DFT results

| compound | space group | functional | remark | result |
|---|---|---|---|---|
| orthorhombic CuFe2S3 | - | r²SCAN+D4 | in its own antiferromagnetic order | net moment per formula unit 0.00 μB |
| rhombohedral CoRhCl6 | R-3 | LDA | another spin order may be lower | total magnetization per formula unit 3.55 Bohr magnetons |
| Zr3Cu4Si6 | I4/mmm | r²SCAN | - | total magnetic moment per formula unit 0.00 μB |
| trigonal Sr2LaFe3O9 | P-3m1 | r²SCAN | other calculations of this phase find no net moment | magnetic moment 12.05 μB per formula unit |